Simulation summary

GW (G0W0 from r²SCAN) run on YZr4O9 (space group #1) finished: VBM splitting between the two spin channels = 4.45 eV, CBM splitting between the two spin channels = 0.00 eV, VBM quasiparticle weight Z = 0.73, QP renormalization factor Z_CBM = 0.76